DFT results

Formula & Space group & Method & Result \\
\hline
GaNbO4 & P2/c & DFT (r2SCAN) & volume of the unit cell (12 atoms) 127.7 Å³; volume per atom 10.64 Å³ \\
rock-salt GeSe & Fm-3m & DFT (PBEsol) & unit cell volume 172.1 Å³; number of atoms in the cell 8 \\
Mg4B6O13 & I-43m & DFT (r2SCAN) & volume of the unit cell 418.6 Å³; number of formula units Z 2 \\
MoSTe & F-43m & SevenNet-0 (machine-learned potential) & unit cell volume 1149 Å³; number of formula units Z 16 \\
Pt & - & PET-OMat-S (machine-learned potential) & volume of the conventional unit cell (4 atoms) 62.51 Å³; volume per atom 15.63 Å³ \\
Mn3GeC & Pm-3m & DFT (r2SCAN) & cell volume V (Z = 1) 63.90 Å³ \\
Zn4Ti3Ge3O16 & P1 & DFT (r2SCAN) & volume of the unit cell (Z = 1) 273.5 Å³ \\
Ag3AlGe2 & P21/m & DFT (r2SCAN) & unit-cell volume (Z = 8) 913.0 Å³; volume per atom 19.02 Å³ \\